Calculated properties

compound	space group	method	result
Ir3CoY2	R-3m	DFT (r2SCAN)	n(Y 4d) per atom summed over filled states 2.2; Y 4d-band center vs. EF (occupied states) -2.90 eV; n(Co 3d) per atom summed over filled states 7.6; Co 3d-band center vs. EF (occupied states) -2.63 eV; n(Ir 5d) per atom summed over filled states 8.0; Ir 5d-band center vs. EF (occupied states) -3.01 eV
AgYBr4	C2/m	r²SCAN+rVV10	n(Ag 4d) per atom summed over filled states 9.9; DOS-weighted average of E − E_VBM over occupied Ag 4d states -2.27 eV; n(Y 4d) per atom summed over filled states 1.7; n(Br 4p) per atom summed over filled states 5.4; DOS-weighted average of E − E_VBM over occupied Br 4p states -2.79 eV
Na3CrV2Te6	C2/m	r²SCAN+rVV10	n(Cr 3d) per atom summed over filled states 4.8; Cr 3d-band center vs. EF (occupied states) -2.13 eV; n(V 3d) per atom summed over filled states 3.8; V 3d-band center vs. EF (occupied states) -1.30 eV; n(Te 5s) per atom summed over filled states 1.8; Te 5s-band center vs. EF (occupied states) -10.97 eV
Cr4NbTa	F-43m	DFT (r2SCAN)	n(Ta 5d) per atom summed over filled states 3.9; Ta 5d-band center vs. EF (occupied states) -2.44 eV; n(Nb 4d) per atom summed over filled states 4.2; Nb 4d-band center vs. EF (occupied states) -2.47 eV; n(Cr 3d) per atom summed over filled states 5.2; Cr 3d-band center vs. EF (occupied states) -2.18 eV
AuSe3	Pnma	r²SCAN+rVV10	n(Au 5d) per atom summed over filled states 9.4; Au 5d-band center vs. EF (occupied states) -4.86 eV; n(Se 4p) per atom summed over filled states 4.2; Se 4p-band center vs. EF (occupied states) -4.05 eV
Ag4CuY5	P4/mmm	DFT (r2SCAN)	n(Y 4d) per atom summed over filled states 2.2; Y 4d-band center vs. EF (occupied states) -1.88 eV; n(Cu 3d) per atom summed over filled states 9.7; Cu 3d-band center vs. EF (occupied states) -3.04 eV; n(Ag 4d) per atom summed over filled states 9.7; Ag 4d-band center vs. EF (occupied states) -5.26 eV
RhPt2Ge	P4/mmm	DFT (r2SCAN)	n(Ge 4p) per atom summed over filled states 2.6; Ge 4p-band center vs. EF (occupied states) -5.34 eV
Ga3MnSc4	R-3m	DFT (r2SCAN)	n(Sc 3d) per atom summed over filled states 1.9; Sc 3d-band center vs. EF (occupied states) -1.72 eV; n(Mn 3d) per atom summed over filled states 5.5; Mn 3d-band center vs. EF (occupied states) -3.23 eV; n(Ga 4s) per atom summed over filled states 1.3; Ga 4s-band center vs. EF (occupied states) -6.62 eV